DFT results

Q: What does DFT (r2SCAN) give for Zr3GeB4 in P-6m2 (spin-orbit: if heavy)?
A: The ρph(300 K) along the best-conducting direction (r2SCAN, SOC-corrected where applicable) is 16.94 μΩ·cm, the resistivity along the most resistive direction divided by that along the least resistive (r²SCAN, any spin-orbit correction included) is 1.04, the phonon contribution to the resistivity at 77 K from Ziman's formula with the r2SCAN functional and any spin-orbit coupling (SOC) correction is 2.59 μΩ·cm, the relative increase in electron-phonon resistivity with temperature at 300 K in r²SCAN (spin-orbit correction included, if any) is 0.394 % per K, the Drude scattering time τ at 300 K is 15.4 fs and the intraband plasma energy at the r2SCAN level is 4.27 eV.

Task: estimate the DFT (r2SCAN) result for NbNiSi (niobium nickel silicide) in Pnma.
Answer: ρph(300 K) along the best-conducting direction (r2SCAN, SOC-corrected where applicable) 54.84 μΩ·cm

Task: estimate the DFT (r2SCAN) result for Ni3C (nickel carbide) in R-3c.
Answer: ρph(300 K) along the best-conducting direction (r2SCAN, SOC-corrected where applicable) 21.58 μΩ·cm